Compound, Space group, System, Method, Remark, Result
CsTlAg2Cl4, I222, -, r²SCAN+rVV10 shifted to the HSE06 gap, -, photon energy at which the direct absorption coefficient reaches 1 μm⁻¹ 4.05 eV; calculated offset of the absorption onset above the band gap 0.71 eV; photon energy at which the direct absorption coefficient reaches 10 μm⁻¹ 4.59 eV; direct-transition absorption coefficient α(589 nm) 0.00 per μm; maximum theoretical PV efficiency for a 0.5-micrometer-thick absorber (direct absorption only) 0.0 %
beta-Li3PO4, -, "Mn_Li defect, site 4b at 0.25 0.33 0.5, in the growth that favours it most", r²SCAN with HSE06 band edges, further charges may be stable, E_form at the VBM (q = -3) 24.93 eV